| formula | space group | method | remark | result |
|---|---|---|---|---|
| Fe₃Mn₂Pt₄Cu₃ | P2/m, No. 10 | GGA-PBEsol | another spin order may be lower | magnetic moment 10.24 μB per formula unit |
| Rb₂PdF₆ | Fm3̄m, No. 225 | r²SCAN | - | magnetic moment 0.00 μB/formula unit |
| Cs₂Li₂PuS₄ | C2/m, No. 12 | r2SCAN+rVV10 | - | total spin moment 4.00 μB/formula unit |
| VZr | Pm3̄m, No. 221 | r²SCAN | - | magnetic moment per formula unit 0.00 μB |
| Ge₂Si₁₃ | P2₁/m, No. 11 | HSE | - | total magnetic moment 0.00 μB per formula unit |
| YPtTiTe₅ | P4/nmm, No. 129 | r2SCAN+rVV10 | - | total spin moment per formula unit 0.00 μB |
| Mg₃MoN₄ | Cmcm, No. 63 | r²SCAN | - | total spin moment 0.00 μB per formula unit |
| Fe₂Co₂N | P4/mmm, No. 123 | optB88-vdW | - | magnetic moment 7.58 μB/formula unit |